With r2SCAN+rVV10, we obtain for OsC6N4H8Cl4 (P-1) a net magnetic moment of 0.00 μB per formula unit.
Calculations on HfTi2Au9 (P-3m1) with DFT (PBEsol) (remark: another spin order may be lower) yield a net magnetic moment of 3.42 μB per formula unit.
Calculations on Hg2ZnS3 (Cmc21) with DFT (r2SCAN) yield a total spin moment of 0.00 μB/formula unit.
Calculations on Al2SiO5 (C2/c) with SCAN yield a M_tot per f.u. of 0.00 μ_B.
Calculations on Li3FeO4 (Cmmm) with r2SCAN+U yield a net moment per formula unit of 0.00 μB.
With r2SCAN+U, we obtain for Li3Ti2V2O8 (C2/m) a net magnetic moment of 0.00 μB/formula unit.
Calculations on OsTlCl6 (R-3m) with MVS yield a magnetic moment per formula unit of 0.00 μB.
Calculations on Ba2Cu(AsO4)2 (P-1) with r2SCAN+U yield a net moment per formula unit of 0.00 μB.
With v2-sregTM, we obtain for H6VO3F3 (R3m) (remark: other calculations of this phase find no net moment) a M_tot per f.u. of 2.00 μ_B.
Calculations on Rh2Co4Ni (Imm2) with optB86b-vdW (remark: another spin order may be lower) yield a total magnetic moment of 7.74 μB/formula unit.
Calculations on CrTiMoN3 (P3m1) with DFT (r2SCAN) (remark: another spin order may be lower) yield a net moment of 2.29 μB/formula unit.
With r2SCAN+rVV10, we obtain for NdTh4As5 (I4/m) (remark: 4f moments left out) a total magnetic moment of 0.00 μB/formula unit.
Calculations on Mg(BF4)F (C2/c) with DFT (r2SCAN) yield a total spin moment of 0.00 μB/formula unit.
With DFT (r2SCAN), we obtain for NbV3S8 (Cm) a net moment of 4.00 μB/formula unit.
With DFT (r2SCAN), we obtain for IrZn2 (Cmcm) a magnetic moment of 0.00 μB per formula unit.
With r2SCAN+rVV10, we obtain for MgHg4S5 (I-4m2) a total magnetic moment of 0.00 μB/formula unit.
Calculations on Mn6InGeC2 (P4/mmm) with DFT (PBE) (remark: another spin order may be lower) yield a magnetic moment of 8.76 μB/formula unit.
With r2SCAN+U, we obtain for alpha-cadmium chromate a total spin moment per formula unit of 0.00 μB.
With DFT (r2SCAN), we obtain for HfTi2Ir5 (Amm2) a net moment of 0.00 μB/formula unit.
Calculations on Ac4Cd3In5 (P3m1) with DFT (PBEsol) yield a magnetic moment of 0.00 μB per formula unit.
Calculations on orthorhombic copper germanate (Pmma) with r2SCAN+D3(BJ) (remark: other calculations of this phase find no net moment) yield a net moment of 1.0 μB/formula unit.
With DFT (r2SCAN), we obtain for Ga2IrO6 (Pnnm) a net magnetic moment of 0.00 μB per formula unit.
With r2SCAN+rVV10, we obtain for magnesium indium sulfide (P4122) a M_tot per f.u. of 0.00 μ_B.
With r2SCAN+rVV10, we obtain for Na2Ba9Sn3O4 (Cmmm) a M_tot per f.u. of 0.00 μ_B.